r2SCAN run on HfZr2N2S [#194] finished: unit-cell volume (Z = 2) = 163.9 Å³
PET-OMat-S (machine-learned potential) run on AlBP2 [#31] finished: unit-cell volume (8 atoms) = 127.2 Å³, volume per atom = 15.90 Å³